At the hybrid DFT (HSE06) level, Ga27As25N2 (P1) shows a ρ_calc of 5.33 g/cm³ and an energy relative to competing phases of 62 meV/atom.

At the r2SCAN+rVV10 level, amorphous Hf47Ta33Si20 oxide (remark: a learned potential made the glass) shows a volumetric mass density of 7.279 g/cm³, a Young's modulus of 104.508 GPa, a mean coordination of the cations of 5.620, an average nearest-neighbor bond length of 1.985 Å and a per-atom formation energy of -3.300 eV per atom.

According to r2SCAN+U, Mn3O2F6 (#2) has a ρ_calc of 4.13 g/cm³.

According to DFT (r2SCAN), Ni–B metallic glass (73 at.% Ni and 27 at.% B) (remark: a learned potential made the glass) has a volumetric mass density of 8.216 g/cm³, a mean coordination number ⟨r⟩ of 11.81, an average nearest-neighbor bond length of 2.341 Å and a per-atom formation energy of -0.129 eV per atom.

At the DFT (r2SCAN) level, beta-cristobalite silica (#227) shows a ρ_calc of 1.97 g/cm³, an energy relative to competing phases of 25 meV/atom and a cohesive energy of the solid of 6.45 eV per atom. When it is measured, the density is 2.2 g/cm³ (β-cristobalite, high-temperature form). When SiO2 (phase not stated) is measured, the cohesive energy is 1864.9 kJ/mol (enthalpy of atomisation at 298 K).

At the r2SCAN+rVV10 level, a-Ge–Te–Se (5 at.% Ge, 75 at.% Te and 20 at.% Se) (remark: a learned potential made the glass) shows a density d of 5.44 g/cm³.

At the r2SCAN+rVV10 level, C4H6N11NaO2 (C2/c) (remark: elastically unstable) shows a ρ_calc of 1.79 g/cm³.

At the r2SCAN+rVV10 level, a-La0.57Hf0.43Ox (remark: a learned potential made the glass) shows a density d of 7.53 g/cm³.

According to DFT (r2SCAN), MgIrIn4 (I4/mcm) has a ρ_calc of 8.63 g/cm³, an energy relative to competing phases of -19 meV/atom, a cohesive energy of the solid of 3.33 eV per atom and an electronic density of states at the Fermi level N(EF) of 0.40 per eV per atom.

According to DFT (r2SCAN), Al2GaSb2As (I4mm) has a ρ_calc of 5.566 g/cm³, a nearest-neighbor distance averaged over all atoms of 2.707 Å, a lattice parameter along the a axis of 3.948 Å, a lattice parameter c of 16.92 Å and an average Sb-site bond length (6 nearest neighbors) of 2.840 Å.

At the DFT (r2SCAN) level, HgUO4 (#65) shows a ρ_calc of 8.96 g/cm³, an energy relative to competing phases of 0 meV/atom and a cohesive energy of the solid of 5.18 eV per atom.

At the DFT (r2SCAN) level, Ba5Ga5Ge (#187) shows a ρ_calc of 5.535 g/cm³, a nearest-neighbor distance averaged over all atoms of 3.098 Å, a lattice parameter along the a axis of 5.998 Å, a lattice parameter c of 10.67 Å and an average Ge-site bond length (5 nearest neighbors) of 3.467 Å.

According to DFT (r2SCAN), Al9P (#123) has a ρ_calc of 2.86 g/cm³, an energy relative to competing phases of 245 meV/atom, a cohesive energy of the solid of 3.48 eV per atom and an electronic density of states at the Fermi level N(EF) of 0.34 per eV per atom.

According to DFT (r2SCAN), ZrBeSi (Pnma) has a ρ_calc of 4.96 g/cm³, a cohesive energy of the solid of 5.40 eV per atom and an electronic density of states at the Fermi level N(EF) of 0.21 per eV per atom. Experiment gives ZrBeSi (filled NiAs type, P63/mmc) a density of 4.95 g/cm³ (X-ray diffraction).

At the DFT (r2SCAN) level, MgHgSi2P4 (I-4) shows a ρ_calc of 4.01 g/cm³, an energy relative to competing phases of -5 meV/atom and a cohesive energy of the solid of 3.46 eV per atom.

At the DFT (r2SCAN) level, NaYSi2O (R-3m) shows a ρ_calc of 2.90 g/cm³ and a cohesive energy of the solid of 4.90 eV per atom.